First-principles data

crystal & symmetry & system & theory & remark & result & measured \\
\hline
Hf2VZn & P4/mmm & - & DFT (r2SCAN) & - & worst-axis resistivity scaling figure of merit ρ0 × λ 44.6 ×10⁻¹⁶ Ω m² & - \\
Y6NbS12 & R-3 & - & DFT (PBEsol) & - & minimum optical phonon frequency ω_min at the Γ point (imaginary modes negative) 17.43 cm⁻¹ & - \\
fcc Sn & - & 119Sn Mössbauer spectrum & DFT (r2SCAN) & - & Sn isomer shift relative to CaSnO3 or SnO2 2.97 mm/s; Sn quadrupole splitting 0.00 mm/s & - \\
chalcopyrite BeSnAs2 & I-42d & - & r2SCAN+rVV10 & - & net spin moment 0.00 Bohr magnetons per atom & - \\
K4CdN2 & R-3m & - & DFT (r2SCAN) & - & cell volume per atom 24.9 Å³ per atom & - \\
ordered YPt2In0.5Al0.5(10-10) slab & P-3m1, trigonal & thickness t = 3.8 Å & PET-MAD-S 1.6 (machine-learned potential) & - & surface energy σ 1.91 J/m2 & - \\
Mo2TaS3Se3 & Cm, monoclinic & sheet, number of layers: 1 & r2SCAN+D3(BJ) & - & cleavage energy 0.48 J/m2 & - \\
In3Co2La3 & C2/m, monoclinic & - & DFT (r2SCAN) & - & absorptive part ε2 of the interband dielectric function averaged from 800 to 2500 nm 36 & - \\
cubic Cs2TeCl6(110) covered by chalcopyrite-type ZnSnSb2(110) & - & - & r2SCAN+rVV10 & - & work of separation W_sep 0.18 J/m2; minimum distance across the interface d_min 2.49 angstrom; interface dipole potential step ΔV 0.20 eV & - \\
ordered ZnSe0.5S0.5 & P-4m2, tetragonal & superlattice with a 4 + 4 repeat & PET-OMat-S (machine-learned potential) & - & orientation-averaged phonon thermal conductivity at room temperature 10.25 W/mK; κ_lat ⊥ c at room temperature 11.08 W/mK; c-axis κ_lat at room temperature 8.589 W/mK; isotropic average of the lattice thermal conductivity tensor at room temperature in the absence of isotopic disorder 10.63 W/mK & - \\
BiPd4Ca2Sb3 & P-4m2, tetragonal & - & DFT (r2SCAN) & - & reflectance at 450 nm 31 %; reflectance at 550 nm 45 %; reflectance at 633 nm 65 %; reflectance at 650 nm 66 % & - \\
In2Te2S & I41md, tetragonal & electrons & HSE06+SOC & - & Seebeck coefficient at 600 K and a carrier concentration of 1e+18 cm⁻³ -564 uV/K; Seebeck coefficient at 600 K and a carrier concentration of 1e+19 cm⁻³ -375 uV/K; Seebeck coefficient at 600 K and a carrier concentration of 1e+20 cm⁻³ -222 uV/K; Seebeck coefficient at 600 K and a carrier concentration of 1e+21 cm⁻³ -89 uV/K & - \\
TiNbSbO6 & P-1 & - & DFT (r2SCAN) & - & shear modulus of elasticity 62.7 GPa; modulus of elasticity in tension 159 GPa; Poisson's ratio (μ) 0.27; volumetric mass density 5.37 g/cm^3; bulk modulus B 109 GPa; elastic anisotropy index Aᵁ 0.49 & - \\
Ga2InSe4 & P-42m, tetragonal & - & DFT (PBEsol) & - & computed VBM–CBM gap 0.00 eV & - \\
BiNiBa2N & P4/mmm, tetragonal & - & r2SCAN+rVV10 & - & unscreened Drude ħω_p 3.95 eV; lowest principal unscreened plasma frequency 0.82 eV; lowest plasmon energy ħω_pl 9.36 eV; interband absorption edge 0.99 eV; total solar absorptance of an opaque surface 55 %; fraction of daylight transmitted by a 10-nm-thick film 49 % & - \\
cubic Nb3Sn(100) covered by tetragonal FePt(001) & - & - & r2SCAN+rVV10 & - & work of separation W_sep 4.28 J/m2; minimum distance across the interface d_min 2.68 angstrom; ΔΦ (FePt relative to Nb3Sn) 1.01 eV & - \\
ZnMn3C2 & P63/mmc, hexagonal & - & DFT (r2SCAN) & - & formation energy per atom -0.02 eV per atom & - \\
AuRhBa2 & R3m, rhombohedral & - & PET-OMat-S (machine-learned potential) & - & minimum optical phonon frequency ω_min at the Γ point (imaginary modes negative) 49.22 cm⁻¹ & - \\
Rh2HoSi2 & I4/mmm, tetragonal & - & DFT (r2SCAN) & metallic, and in good metals electrons carry most of the heat & bulk/shear modulus ratio 1.75; longitudinal wave velocity 5.82 km s⁻¹; transverse acoustic velocity 3.31 km s⁻¹; vm 3.68 km s⁻¹; θD 434 K; theoretical minimum κL 1.1 W/mK & - \\
RuMgLa2Ba & P4/mmm, tetragonal & - & DFT (r2SCAN) & - & plasma frequency ωp 3.12 eV; Fermi-surface rms average of vF 4.18 ×10⁵ m/s; ρ0λ product 22.2 ×10⁻¹⁶ Ω m²; ħω_p,min 2.76 eV; maximum plasma frequency 3.74 eV; best-axis ρλ 15.7 ×10⁻¹⁶ Ω m² & - \\
CdSbO2I & P21/m & - & hybrid DFT (HSE06) & - & computed direct gap Eg^dir 2.77 eV; computed energy gap including spin-orbit interaction 2.24 eV; computed smallest direct gap including spin–orbit coupling (SOC) 2.67 eV & - \\
PdCd7Hg8O16(10-2) slab & P21/c, monoclinic & - & DFT (r2SCAN) & - & surface energy σ 0.50 J/m2 & - \\
MnCaF6(010) slab & C2/m, monoclinic & thickness t = 8.6 Å & HSEsol & - & surface electron affinity (EA) 6.01 eV & - \\
monoclinic SrBiO3(011) covered by rhombohedral Ba3As2O8(0001) & - & - & r2SCAN+rVV10 & - & work of separation W_sep 1.08 J/m2; minimum distance across the interface d_min 2.51 angstrom; interface dipole potential step ΔV -0.89 eV & - \\
Zn6MoNb2 & P63/mmc, hexagonal & - & DFT (r2SCAN) & - & volumetric mass density 8.67 g/cm^3; density of states at the Fermi energy 0.39 per eV per atom & - \\
Al2Y5 & Ibam, orthorhombic & - & DFT (r2SCAN) & - & density of states at the Fermi level 0.82 per eV per atom & - \\
VFe4Ga & C2/m & - & DFT (r2SCAN) & - & on-site magnetic moment m_V -1.47 μ_B; on-site magnetic moment m_Ga -0.08 μ_B & - \\
ilmenite NaSbO3 & - & T/K = 300 & DFT (r2SCAN) & - & median group velocity vg of the heat carriers in the most thermally resistive direction 2.0 km s⁻¹; median lifetime of phonons carrying heat along the worst-conducting direction 14 ps & - \\
Ta3W2Co & P4/mmm & - & HSE03 & - & minimum optical phonon frequency ω_min at the Γ point (imaginary modes negative) 66.03 cm⁻¹ & - \\
Sn5CaTe6 & C2/m, monoclinic & - & r2SCAN+rVV10 & - & F_vib including zero-point energy at 50 K 14 meV per atom; F_vib including zero-point energy at 200 K -30 meV per atom; F_vib including zero-point energy at 298 K -76 meV per atom; F_vib including zero-point energy at 600 K -262 meV per atom; F_vib including zero-point energy at 1000 K -569 meV per atom & - \\
corundum-type V2O3 & - & - & optB88-vdW & - & lattice constant a 4.885 angstrom; c-axis lattice parameter 14.237 angstrom & a = 4.951 Å (corundum) \\
ErOsIr & Imma & - & DFT (r2SCAN) & - & volumetric mass density 17.31 g/cm^3; E_compound − E_competing phases 27 meV per atom; density of states at the Fermi energy 0.83 per eV per atom & - \\